First-principles data

Crystal  Space group  Theory  Remark  Result
Li1 O6 Sr3 Tc1  R-3c, no. 167  DFT (r2SCAN)  -  closest Tc–O contact distance 1.97 Å; closest Li–O contact distance 2.26 Å; closest Sr–O contact distance 2.48 Å
tetragonal AgInTe2(110)/cubic AgI(110) interface  -  r²SCAN+rVV10 with dielectric-dependent hybrid r²SCAN band edges  not checked against measurements  valence band offset ΔEv (positive if lower in the substrate) 0.94 eV; conduction band offset ΔEc (positive if lower in the substrate) -1.10 eV
B1 O9 Pr3 W1  P63, no. 173  DFT (r2SCAN)  -  elastic stiffness constant C11 215 GPa; elastic stiffness constant C12 94.3 GPa; elastic stiffness constant C13 87.3 GPa; elastic stiffness constant C33 202 GPa; elastic stiffness constant C44 55.2 GPa
Li3 Pu1 S6 Ti2  C2/m, no. 12  DFT (r2SCAN)  -  mean atomic volume 18 Å^3/atom